First-principles data

Calculations on Sc2MnPd9 (P4/mmm) with r2SCAN yield an average QTAIM atomic volume of Sc of 9.8 Å³, an average QTAIM atomic volume of Mn of 11.1 Å³ and an average QTAIM atomic volume of Pd of 17.2 Å³. Calculations on BaSr2Au2 (P21/m) with r2SCAN yield an average QTAIM atomic volume of Ba of 34.7 Å³, an average QTAIM atomic volume of Sr of 25.4 Å³ and an average QTAIM atomic volume of Au of 47.8 Å³.